r2SCAN+rVV10 predicts that Tl2TeI6 (space group P21/c) has a mean net atomic charge of Tl from Bader analysis of 0.63 e, a mean net atomic charge of Te from Bader analysis of 0.89 e and a mean net atomic charge of I from Bader analysis of -0.36 e.
r2SCAN+rVV10 predicts that Ca2MgSb2 (space group Cmc21) has a mean net atomic charge of Ca from Bader analysis of 1.41 e, a mean net atomic charge of Mg from Bader analysis of 1.53 e and a mean net atomic charge of Sb from Bader analysis of -2.18 e.
DFT-r2SCAN gives Y2Au3Al4Sn (space group P-4m2) a mean net atomic charge of Y from Bader analysis of 1.72 e, a mean net atomic charge of Au from Bader analysis of -2.89 e, a mean net atomic charge of Al from Bader analysis of 1.55 e and a mean net atomic charge of Sn from Bader analysis of -1.00 e.
DFT-r2SCAN predicts that La2Rh4SnSb3 (space group P-4m2) has a mean net atomic charge of La from Bader analysis of 1.59 e, a mean net atomic charge of Rh from Bader analysis of -0.86 e, a mean net atomic charge of Sn from Bader analysis of 0.32 e and a mean net atomic charge of Sb from Bader analysis of -0.02 e.
r2SCAN+rVV10 gives Cs2PtTe2 (space group Immm) a mean net atomic charge of Cs from Bader analysis of 0.74 e, a mean net atomic charge of Pt from Bader analysis of -0.51 e and a mean net atomic charge of Te from Bader analysis of -0.49 e.
DFT-r2SCAN gives Zr4Rh3Pt (space group Pm) a mean net atomic charge of Zr from Bader analysis of 1.63 e, a mean net atomic charge of Rh from Bader analysis of -1.56 e and a mean net atomic charge of Pt from Bader analysis of -1.84 e.
DFT-r2SCAN predicts that BaSr3Ga2 (space group Pmc21) has a mean net atomic charge of Ba from Bader analysis of 1.01 e, a mean net atomic charge of Sr from Bader analysis of 1.17 e and a mean net atomic charge of Ga from Bader analysis of -2.26 e.
r2SCAN+U gives Cs2CeBr5 (space group Pnma) a mean net atomic charge of Cs from Bader analysis of 0.85 e, a mean net atomic charge of Ce from Bader analysis of 2.02 e and a mean net atomic charge of Br from Bader analysis of -0.74 e.